Calculated properties

rev-vdW-DF2 gives Sr3AsP (Pmmn, #59) a calculated smallest direct gap of 0.728 eV. DFT-LDA gives ordered Cd0.5Mg0.5Se (P3m1, #156) a calculated smallest direct gap of 1.314 eV. r2SCAN meta-GGA gives ordered Sn0.25Si0.75 (Pmmn, #59) ((010)-plane biaxial strain: -0.75%) a calculated smallest direct gap of 0.599 eV. HSE06+D3(BJ) gives C7H10NO5P (P-1, #2) (under 2 GPa) a calculated smallest direct gap of 4.537 eV and a hole mass (harmonic mean over directions) of 1.905 m_e. DFT (PBEsol) gives the (001) face of KAlS2 (C2/c, #15) (film thickness 5.1 Å) (remark: doubtful: the cells may differ in a second way, such as a distortion that only some of them made, so their differences needn't come from the stated change) a calculated smallest direct gap of 3.034 eV. GW (G0W0 from HSE06) predicts that AgIrS2 (P-3m1, #164) has a calculated smallest direct gap of 1.525 eV. TM gives Cs4SeS5 (Cm) a calculated smallest direct gap of 1.458 eV. DFT-LDA gives SiCl4 (I-42m) a calculated smallest direct gap of 5.492 eV. B1WC gives SiC2O4 (C2/c, #15) a calculated smallest direct gap of 2.867 eV. DD-RSH-CAM gives C6H2B2Cl2Te4 (P-1) (at 2 GPa) a calculated smallest direct gap of 3.417 eV. evGW@r2SCAN gives Cu2CdSiS4 (Pmn21) (+1.5% uniaxial strain along [010]) (remark: doubtful: the differences between the cells may be largely numerical noise or rounding) a calculated smallest direct gap of 2.104 eV. Experiment gives unstrained Cu2CdSiS4 (orthorhombic, Pmn21) a band gap of 2.45 eV. HSE06+D3 predicts that C26H8Br2F14N2O4 (P-1, #2) (under 2 GPa) has a calculated smallest direct gap of 2.480 eV. PBEsol0 predicts that Li2NaTaS4 (P-42m) (+3% biaxial strain in the (001) plane) has a calculated smallest direct gap of 5.036 eV. r2SCAN meta-GGA predicts that ordered In0.25Al0.75P0.75As0.25 (P3m1, #156) has a calculated smallest direct gap of 2.061 eV. GW (G0W0 from HSE06) predicts that Xe (Fm-3m) (at 4 GPa) has a calculated smallest direct gap of 9.457 eV. Experiment gives Xe (solid, Fm-3m) at ambient pressure a band gap of 9.28 eV (exciton absorption spectrum). HSE06 hybrid DFT predicts that ScAl3N4 (Amm2) (-1% biaxial strain in the (010) plane) has a calculated smallest direct gap of 4.406 eV. HSE06 hybrid DFT predicts that RbNaCuP (P21/m, #11) has a calculated smallest direct gap of 1.965 eV and a hole mass (harmonic mean over directions) of 1.337 m_e. PBE0 gives BiP3 (R3, #146) a calculated smallest direct gap of 1.752 eV. DD-r2SCANH gives CsK2Br3 (Immm, #71) a calculated smallest direct gap of 7.456 eV. HSE06 hybrid DFT gives Ga2Al2NP3 (Cm, #8) ((100)-plane biaxial strain: +1%) a calculated smallest direct gap of 1.207 eV, a hole mass (harmonic mean over directions) of 0.283 m_e, an energy relative to the unstrained cell of 2.597 meV/atom and a mean in-plane stress, positive in tension of 2.337 GPa. r2SCAN+D3(BJ) gives LuSnSbO6 (P312) a calculated smallest direct gap of 3.712 eV. HSE06 hybrid DFT gives NaC2N2Br (C2/m, #12) a calculated smallest direct gap of 6.477 eV. PBE0 predicts that ordered Mo0.25W0.75Te2 (Imm2, #44) has a calculated smallest direct gap of 2.003 eV. DSH gives K2AcSbSe4 (P2/m) a calculated smallest direct gap of 2.434 eV.